First-principles data

According to HSE06, ordered RbCaSb0.5P0.5 (space group #99) has a calculated E_gap of 2.20 eV.